crystal	symmetry	case	theory	cleavage energy E_cl [J m-2]
ordered GaSe0.5S0.5	R3m, no. 160	freestanding sheet, 1L nanosheet	SevenNet-0+D3(BJ) (machine-learned potential)	0.30